* KH2PO4 in P-1: DFT (r2SCAN) density-of-states mass of conduction electrons 0.52 mₑ, effective conduction band density of states (300 K) 9.5e+18 cm⁻³, splitting between the lowest and second-lowest conduction bands 2.18 eV, effective hole mass 14 mₑ, valence-band density-of-states effective mass 14 mₑ, VB effective density of states at 300 K 1.4e+21 cm⁻³
* Ag3B6O10I in Pnma: DFT (r2SCAN) density-of-states mass of conduction electrons 0.69 mₑ, effective conduction band density of states (300 K) 1.4e+19 cm⁻³, splitting between the lowest and second-lowest conduction bands 0.57 eV, effective hole mass 3.2 mₑ, valence-band density-of-states effective mass 4.5 mₑ, VB effective density of states at 300 K 2.4e+20 cm⁻³
* C2H6O6S2Zn in Cc: r²SCAN+rVV10 density-of-states mass of conduction electrons 1.6 mₑ, effective conduction band density of states (300 K) 5.1e+19 cm⁻³, splitting between the lowest and second-lowest conduction bands 0.18 eV, effective hole mass 4.5 mₑ, valence-band density-of-states effective mass 9.4 mₑ, VB effective density of states at 300 K 7.2e+20 cm⁻³
* CsYAs2S7 in C2: r²SCAN+rVV10 density-of-states mass of conduction electrons 0.73 mₑ, effective conduction band density of states (300 K) 1.6e+19 cm⁻³, splitting between the lowest and second-lowest conduction bands 0.57 eV, effective hole mass 2.9 mₑ, valence-band density-of-states effective mass 2.9 mₑ, VB effective density of states at 300 K 1.2e+20 cm⁻³
* Rb3SiTe3 in C2/m: r²SCAN+rVV10 density-of-states mass of conduction electrons 0.94 mₑ, effective conduction band density of states (300 K) 2.3e+19 cm⁻³, splitting between the lowest and second-lowest conduction bands 0.57 eV, effective hole mass 1.1 mₑ, valence-band density-of-states effective mass 1.1 mₑ, VB effective density of states at 300 K 2.9e+19 cm⁻³
* Ba2InIrO6 in C2/m: DFT (r2SCAN) density-of-states mass of conduction electrons 3.3 mₑ, effective conduction band density of states (300 K) 1.5e+20 cm⁻³, energy offset of the next same-spin conduction band 0.03 eV, separation between the spin-up and spin-down conduction band minima 1.81 eV, effective hole mass 4.9 mₑ, valence-band density-of-states effective mass 4.0 mₑ
* Ba2CdS3 in Pnma: r²SCAN+rVV10 density-of-states mass of conduction electrons 0.57 mₑ, effective conduction band density of states (300 K) 1.1e+19 cm⁻³, splitting between the lowest and second-lowest conduction bands 0.03 eV, effective hole mass 1.4 mₑ, valence-band density-of-states effective mass 1.7 mₑ, VB effective density of states at 300 K 5.7e+19 cm⁻³
* NiGeO3 in Pmma: r²SCAN+U density-of-states mass of conduction electrons 0.34 mₑ, effective conduction band density of states (300 K) 4.9e+18 cm⁻³, energy offset of the next same-spin conduction band 1.28 eV, effective hole mass 2.2 mₑ, valence-band density-of-states effective mass 2.3 mₑ, VB effective density of states at 300 K 8.6e+19 cm⁻³